DFT results

formula; symmetry; theory; result
AuMg₅; P-62m, #189; r²SCAN; "mean Bader basin volume (Mg) 8.8 Å³; mean Bader basin volume (Au) 53.1 Å³"
C₃₂H₃₀O₈S₂; P-1, #2; r2SCAN+rVV10; "mean Bader basin volume (C) 9.7 Å³; mean Bader basin volume (H) 5.7 Å³; mean Bader basin volume (O) 16.9 Å³; mean Bader basin volume (S) 22.8 Å³"
GeNi₂Pt₃; Cmmm, #65; r²SCAN; "mean Bader basin volume (Ni) 10.1 Å³; mean Bader basin volume (Pt) 16.9 Å³; mean Bader basin volume (Ge) 11.7 Å³"
CSc₅Se₄; I4/m, #87; r²SCAN; "mean Bader basin volume (Sc) 11.1 Å³; mean Bader basin volume (C) 20.4 Å³; mean Bader basin volume (Se) 28.7 Å³"
CsCuCm₂S₄; Cmcm, #63; r2SCAN+rVV10; "mean Bader basin volume (Cs) 33.0 Å³; mean Bader basin volume (Cu) 13.5 Å³; mean Bader basin volume (Cm) 19.8 Å³; mean Bader basin volume (S) 28.3 Å³"
AlIn₈La₂; P4/mmm, #123; r²SCAN; "mean Bader basin volume (La) 23.9 Å³; mean Bader basin volume (In) 28.6 Å³; mean Bader basin volume (Al) 15.8 Å³"
Al₂O₆VZn; C2/c, #15; r2SCAN+U; "mean Bader basin volume (Zn) 10.3 Å³; mean Bader basin volume (Al) 3.5 Å³; mean Bader basin volume (V) 7.2 Å³; mean Bader basin volume (O) 14.0 Å³"
BrEu₃O₄; Cmcm, #63; r²SCAN; "mean Bader basin volume (Eu) 16.4 Å³; mean Bader basin volume (O) 15.5 Å³; mean Bader basin volume (Br) 35.5 Å³"
Fe₂HfZr; Fm-3m, #225; r²SCAN; "mean Bader basin volume (Hf) 14.4 Å³; mean Bader basin volume (Zr) 13.9 Å³; mean Bader basin volume (Fe) 17.4 Å³"
O₂₄P₆SbV₅; P1, #1; r2SCAN+U; "mean Bader basin volume (V) 8.5 Å³; mean Bader basin volume (Sb) 16.1 Å³; mean Bader basin volume (P) 2.8 Å³; mean Bader basin volume (O) 14.7 Å³"
CsDyZnTe3; Cmcm; r2SCAN+rVV10; "mean Bader basin volume (Cs) 38.9 Å³; mean Bader basin volume (Dy) 17.5 Å³; mean Bader basin volume (Zn) 16.4 Å³; mean Bader basin volume (Te) 46.6 Å³"
FeCr2IrO8; Cmmm; r2SCAN+U; "mean Bader basin volume (Fe) 7.4 Å³; mean Bader basin volume (Cr) 7.0 Å³; mean Bader basin volume (Ir) 10.8 Å³; mean Bader basin volume (O) 11.0 Å³"